Calculated properties

r2SCAN+rVV10 run on IrTeI (P-3m1, trigonal) finished: net magnetic moment = 0.00 μB per formula unit
GGA-PBE run on Co3Ir4Ru (P2, monoclinic) (remark: another spin order may be lower) finished: magnetic moment = 4.70 μB/formula unit